According to DFT-r2SCAN, La4Co2Sn5 (C2/m) has an E_f of -0.66 eV per atom.